First-principles data

[r²SCAN] SrCu2In4 in Pnma: energy above hull (E_hull) = 58 meV atom⁻¹, atomisation energy per atom = 2.99 eV per atom, density of states at the Fermi energy = 0.31 per eV per atom, bare linear specific-heat coefficient γ_b = 5.11 mJ/(mol K²), theoretical density = 7.26 g/cm3
[r²SCAN] CoNiRh4Ga2 in P4/mmm: energy above hull (E_hull) = 12 meV atom⁻¹, atomisation energy per atom = 5.00 eV per atom, density of states at the Fermi energy = 0.38 per eV per atom, bare linear specific-heat coefficient γ_b = 7.12 mJ/(mol K²), theoretical density = 10.62 g/cm3
[r²SCAN] Zr2RuGe2 in C2/m: energy above hull (E_hull) = 60 meV atom⁻¹, atomisation energy per atom = 5.89 eV per atom, density of states at the Fermi energy = 0.36 per eV per atom, bare linear specific-heat coefficient γ_b = 4.20 mJ/(mol K²), theoretical density = 7.98 g/cm3
[PBEsol+DMFT] Ta2NbVN4 in Pmm2: γ = 1.104 mJ/(mol K²)
[r²SCAN] Sr4PdAu3 in Pmm2: energy above hull (E_hull) = 4 meV atom⁻¹, atomisation energy per atom = 3.47 eV per atom, density of states at the Fermi energy = 0.49 per eV per atom, bare linear specific-heat coefficient γ_b = 9.20 mJ/(mol K²), theoretical density = 7.51 g/cm3, formation energy E_f calculated with spin–orbit coupling (SOC) = -0.772 eV per atom
[r²SCAN] PbFCl-type PrOCl in P4/nmm: vibrational entropy at 50 K = 7.2 J/(mol K), vibrational entropy at 100 K = 25.8 J/(mol K), vibrational entropy at 200 K = 59.4 J/(mol K), vibrational entropy at 298 K = 84.0 J/(mol K), vibrational entropy at 600 K = 132.6 J/(mol K), vibrational entropy at 1000 K = 170.1 J/(mol K)
[r²SCAN] Ag2Au5Al in Pbam: energy above hull (E_hull) = 20 meV atom⁻¹, atomisation energy per atom = 3.45 eV per atom, density of states at the Fermi energy = 0.28 per eV per atom, bare linear specific-heat coefficient γ_b = 5.36 mJ/(mol K²), theoretical density = 14.82 g/cm3, formation energy E_f calculated with spin–orbit coupling (SOC) = -0.148 eV per atom
[r²SCAN] La3Cu2In7 in Cmmm: energy above hull (E_hull) = 28 meV atom⁻¹, atomisation energy per atom = 3.54 eV per atom, density of states at the Fermi energy = 0.54 per eV per atom, bare linear specific-heat coefficient γ_b = 15.1 mJ/(mol K²), theoretical density = 7.35 g/cm3